DFT results

ZrTi2Nb4In (space group P4mm) was studied in r2SCAN+rVV10, where its total magnetic moment equals 0.00 μB/formula unit.

AuFeV<sub>2</sub>O<sub>7</sub> (space group C2, #5) was studied in DFT (r2SCAN) (remark: another spin order may be lower), where its total magnetic moment equals 5.01 μB/formula unit.

Within r2SCAN+U+rVV10, K<sub>3</sub>Cu<sub>2</sub>MnBr<sub>9</sub> (space group P-3m1, #164) is found to have a total magnetic moment of 0.00 μB/formula unit.

Ba<sub>2</sub>RuTaO<sub>6</sub> (space group Fm-3m, #225) was studied in DFT (r2SCAN), where its total magnetic moment equals 1.0 μB/formula unit.